Fe-Co compound Fe$_4$Co$_5$ in I4/mmm, No. 139 by DFT (r2SCAN) → theoretical density 8.41 g/cm^3, energy above the convex hull of competing phases 51 meV per atom, E$_{coh}$ 4.84 eV atom⁻¹, total DOS at the Fermi energy 0.60 per eV per atom
mercury gallium selenide (HgGa$_2$Se$_3$) in Pmma, No. 51 by DFT (r2SCAN) → theoretical density 5.91 g/cm^3, energy above the convex hull of competing phases 152 meV per atom, E$_{coh}$ 2.72 eV atom⁻¹
SrAgTe2S4 in I-42m by DFT (r2SCAN) → theoretical density 4.94 g/cm^3
gallium aluminum arsenide (Ga$_4$AlAs$_5$) in I$\bar{4}$, No. 82 by DFT (r2SCAN) → theoretical density 4.960 g/cm^3, average nearest-neighbor distance 2.455 Å, lattice parameter along the a axis 8.965 Å, lattice constant c 5.670 Å, mean interatomic distance between arsenic and its 4 nearest neighbouring atoms 2.455 Å
Ti6TeS in Pm by DFT (r2SCAN) → theoretical density 5.531 g/cm^3, average nearest-neighbor distance 2.553 Å, lattice parameter along the a axis 7.079 Å, b lattice parameter 8.052 Å, lattice constant c 7.080 Å, lattice angle β of the conventional cell 94.23 degrees
Ca4Au4As3P in Cm by DFT-PBEsol → theoretical density 7.801 g/cm^3, average nearest-neighbor distance 2.698 Å, lattice parameter along the a axis 17.36 Å, b lattice parameter 4.353 Å, lattice constant c 7.523 Å, lattice angle β of the conventional cell 115.7 degrees
Zn2CrS4 in R3m by r²SCAN+rVV10 → theoretical density 3.91 g/cm^3, energy above the convex hull of competing phases 170 meV per atom, E$_{coh}$ 3.56 eV atom⁻¹, total DOS at the Fermi energy 0.35 per eV per atom
KAg$_{23}$Ni$_7$InF$_{48}$ in P$\bar{1}$, No. 2 by r²SCAN+U → theoretical density 6.00 g/cm^3